Simulation summary

We ran DFT (r2SCAN) on V$_{5}$MoAl$_{2}$ (I4/mmm, #139) and found that its permittivity at 633 nm (ε1) is -1.2 and its permittivity at 633 nm (ε2) is 37.

When PdGaAl (F$\bar{4}$3m, #216) is calculated with DFT (r2SCAN), the permittivity at 633 nm (ε1) is -15 and the permittivity at 633 nm (ε2) is 3.3.

We ran DFT (r2SCAN) on LiRu$_{2}$Ga$_{3}$ (Cmmm, #65) and found that its permittivity at 633 nm (ε1) is 4.3 and its permittivity at 633 nm (ε2) is 18.

We ran DFT (r2SCAN) on Ba2Zn4Al3Sn (P-4m2) and found that its permittivity at 633 nm (ε1) is -3.7 and its permittivity at 633 nm (ε2) is 22.

When NiPd$_{2}$AuAl$_{4}$ (R$\bar{3}$m, #166) is calculated with DFT (r2SCAN), the permittivity at 633 nm (ε1) is 1.6 and the permittivity at 633 nm (ε2) is 9.7.

When La$_{2}$Pd$_{3}$ZnSb$_{4}$ (P$\bar{4}$m2, #115) is calculated with DFT (r2SCAN), the permittivity at 633 nm (ε1) is 4.5 and the permittivity at 633 nm (ε2) is 20.

When Ti$_{2}$Ni$_{2}$Cu (P4/mbm, #127) is calculated with DFT (r2SCAN), the permittivity at 633 nm (ε1) is 4.9 and the permittivity at 633 nm (ε2) is 27.

When Y$_{3}$Ag$_{2}$Zn (P4/mmm, #123) is calculated with DFT (r2SCAN), the permittivity at 633 nm (ε1) is -4.3 and the permittivity at 633 nm (ε2) is 11.